Computed values

Calculations on CrRhO2(OH)2 in Pmc21 with r²SCAN+U+rVV10 yield a formation energy per atom of -1.45 eV/atom.